Simulation summary

- trigonal MgAg5 (No. 164): GGA-PBE magnetization M 0.00 μB/atom